Simulation summary

DFT (r2SCAN) predicts that Eu3Se2O6Cl2 (space group C2, monoclinic) has an atomic volume of 18.4 A^3/atom.
LAK predicts that the silver chloride AgCl3 (space group R-3m, rhombohedral) has an atomic volume of 27.3 A^3/atom.